Calculated properties

RPBE run on Mn2IrAu(102) [P4/mmm], slab: large finished: N adsorption energy (RPBE) = -0.13 eV